Formula  Space group  Functional  Result
HfSnSe₄ (hafnium tin selenide)  Cm  r2SCAN  conventional cell volume 718.3 Å³; number of formula units Z 4; volume per atom 29.93 Å³
L10 CrPt  P4/mmm  MACE-MPA-0 (machine-learned potential)  conventional cell volume (Z = 1) 28.72 Å³